{"compound": "RaFe2Se4", "space_group": "I4/m", "system": "at 600 K", "method": "r2SCAN+rVV10", "lattice thermal conductivity (a) [W/(m K)]": 0.41, "lattice thermal conductivity (b) [W/(m K)]": 0.41, "lattice thermal conductivity (c) [W/(m K)]": 1.2}
{"compound": "YGaO3/KSb0.5Ta0.5O3 heterostructure (substrate: SrTiO3(001))", "method": "a dielectric-dependent hybrid+SOC", "remark": "this method failed a lab check: barrier for electrons", "electron barrier from the first layer into the second [eV]": -0.782}
{"compound": "Ga3AsTe2Se", "space_group": "Cm", "method": "rev-vdW-DF2", "volume [Å³ per atom]": 27.7}
{"compound": "CoPt2Al4", "space_group": "R-3m", "system": "+2.4% biaxial strain in the (0001) plane, other dimensions held", "method": "HSE06", "theoretical band gap [eV]": 0.00}
{"compound": "ordered ZnSiAs0.5P1.5", "space_group": "C2", "method": "perturbation theory (r2SCAN)", "electronic permittivity, as AMSET was given it": 9.8}
{"compound": "ordered AuI0.75Cl0.25", "space_group": "Cmm2", "method": "r2SCAN+rVV10", "energy above hull [meV/atom]": 15, "cohesive energy [eV/atom]": 2.71, "density [g/cm³]": 8.32, "formation energy with spin-orbit coupling [eV/atom]": -0.061}
{"compound": "InGaO3", "space_group": "Pnma", "system": "tin incorporated on the indium sublattice (SnIn)", "method": "a hydrogen-like model (on r2SCAN's band mass)", "remark": "a hydrogen-like estimate", "defect's donor level, below the conduction-band bottom [eV]": 0.03, "defect's deepest level, from the nearer band edge [eV]": 0.03}
{"compound": "Ca16Si14BAsN32 (021) surface", "space_group": "P2", "method": "r²SCAN", "remark": "may be polar", "surface energy [J/m²]": 1.74}
{"compound": "LiPrSiO4", "space_group": "I-4", "method": "r²SCAN", "energy of formation [eV per atom]": -3.15}
{"compound": "PdAg5 (100) surface", "space_group": "Cmmm", "system": "8.1 Å film", "method": "r²SCAN", "work function [eV]": 4.36}
{"compound": "Zn2SnO4", "space_group": "Cmmm", "method": "r2SCAN+SOC", "remark": "The undoped crystal's own electrons and holes change the coefficient by 10 μV/K or more up to 10¹⁸ per cm³ at 900 K, and the second set's often at heavier doping and lower temperature too. Those values hang on the gap, and on giving electrons and holes the same relaxation time. r2SCAN usually makes a gap too narrow. HSE06 gives these bands a gap of 2.49 eV", "undoped conductivity over relaxation time (900 K) [×10¹⁸ per Ω m s]": 0.0042}
{"compound": "Nb2RhCo (110) surface", "space_group": "P4/mmm", "system": "4.0 Å film", "method": "PBEsol", "surface energy [J/m²]": 2.61}
{"compound": "Sr2Ni2In", "space_group": "Cmmm", "method": "r²SCAN", "mean Bader charge (Sr) [e]": 1.26, "mean Bader charge (Ni) [e]": -0.82, "mean Bader charge (In) [e]": -0.87}
{"compound": "C18H20Cu2I2N2O4S2", "space_group": "P-1", "method": "r2SCAN+rVV10", "hole mass (at 2° from a) [m_e]": 4.2, "hole mass (at 4° from b) [m_e]": 34}
{"compound": "NaZnZr2F11", "space_group": "C2/m", "system": "holes in the valence band", "method": "r2SCAN+SOC", "highest power factor over relaxation time (300 K) [×10¹⁰ W/(m K² s)]": 16, "highest power factor over relaxation time (600 K) [×10¹⁰ W/(m K² s)]": 17, "highest power factor over relaxation time (900 K) [×10¹⁰ W/(m K² s)]": 16}
{"compound": "WTaS2Se2", "space_group": "P-6m2", "method": "HSE06+D3(BJ)", "lowest optical phonon at the zone centre (negative if imaginary) [cm⁻¹]": 28.93}
{"compound": "BaPd2S4", "space_group": "P21/m", "method": "r²SCAN", "distance to the next valence band [eV]": 0.07}
{"compound": "CaCu6Al6", "space_group": "Immm", "method": "r²SCAN", "width of hyperbolic range [eV]": 0.00, "mean interband ε2 from 800 to 2500 nm": 43}
{"compound": "Fm-3m Be2C(111) on F-43m SiC(111)B", "method": "r2SCAN+rVV10", "work of separation [J/m²]": 2.70, "shortest distance across [Å]": 1.75, "interface dipole [eV]": 0.133}
{"compound": "Pd3CuGe2", "space_group": "Ibam", "method": "r²SCAN", "unscreened plasma energy of free electrons [eV]": 5.16, "least unscreened plasma energy over polarisations [eV]": 4.53, "lowest plasmon [eV]": 16.36, "plasmonic quality −ε1/ε2 at 633 nm": 0.37, "sunlight absorbed by an opaque piece [%]": 38, "daylight through a 10 nm film [%]": 30}
{"compound": "AgFe(CO3)2", "space_group": "R-3", "method": "r2SCAN+U", "net moment [μB per atom]": 0.00}
{"compound": "Ru2GaAl", "space_group": "Fm-3m", "method": "PBEsol", "density of states within about 0.2 eV of the Fermi level [states/eV per atom]": 0.824, "mean Fermi velocity [10⁵ m/s]": 5.071, "shear modulus (Hill average) [GPa]": 111.1, "Young's modulus (Hill average) [GPa]": 286.4, "elastic constant C11 [GPa]": 336.4, "elastic constant C12 [GPa]": 171.0}
{"compound": "HgZn5S5Se", "space_group": "P3m1", "method": "PET-MAD-S 1.6 (machine-learned potential)", "bulk modulus [GPa]": 68}
{"compound": "Mo2RuNi", "space_group": "Cmmm", "method": "revTPSS", "energy of formation [eV per atom]": 0.03}